First-principles data

## Ca₂Pd₂Hg in Immm
r2SCAN meta-GGA results
unit-cell volume: 225.1 Å³
number of atoms in the cell: 10

## Y₂MgNi₂ in P4/mbm
r2SCAN+rVV10 results
conventional cell volume: 199.7 Å³
number of atoms in the cell: 10

## rock-salt NaCl in Fm-3m
revPBE results
unit cell volume (8 atoms): 199.0 Å³

## IrAu2Zn6 in C2/m
DFT (PBEsol) results
unit-cell volume (18 atoms): 258.1 Å³

## SrLaGaO₄ in I4mm
r2SCAN meta-GGA results
conventional cell volume (14 atoms): 186.3 Å³

## DyGaO3 in R3c
DFT (PBE) results
cell volume (hexagonal axes): 353.5 Å³
number of atoms in the cell: 30

## AgGaO₂ in P3m1
DFT (PBE) results
unit cell volume (Z = 1): 56.48 Å³
volume per atom: 14.12 Å³

## TeO in P2₁
r2SCAN+rVV10 results
cell volume V: 350.1 Å³
number of atoms in the cell: 16